{"formula": "α-germanium telluride", "sg": "R3m, no. 160", "case": "(0001) plane strained biaxially by -2%", "xc": "B3LYP", "calculated band gap [eV]": 1.14, "observed": "unstrained GeTe (R3m): optical gap 0.5 eV"}
{"formula": "bcc bismuth", "xc": "WC", "calculated band gap [eV]": 0.00, "observed": "Bi (phase not stated): band gap 0.8 eV (monolayer, planar honeycomb bonded to SiC(0001), topologically nontrivial gap)"}
{"formula": "Mg₂CrN₃", "sg": "Cmc2₁, no. 36", "xc": "DFT (r2SCAN)", "calculated band gap [eV]": 0.26}
{"formula": "HfWSi", "sg": "Pnma, no. 62", "xc": "DFT (r2SCAN)", "calculated band gap [eV]": 0.00}